ensemble Monte Carlo (on r2SCAN's valleys corrected by HSE06, with an input set by hand) run on spinel Al2ZnS4, bands: hse06, direction: fastest, kelvin: 300, field: 100, length: 50, mass: 0.27 (remark: with an input chosen by hand) finished: maximum drift velocity of electrons = 1.79 10⁷ cm/s, field at which electrons reach 90% of their maximum velocity = 120 kV/cm, field at the electrons' peak velocity = 170 kV/cm, fall of the electrons' velocity between the field of its maximum and twice that field = 24 %, drift velocity of electrons at 100 kV/cm = 1.45 10⁷ cm/s, mean energy of electrons at 100 kV/cm = 0.098 eV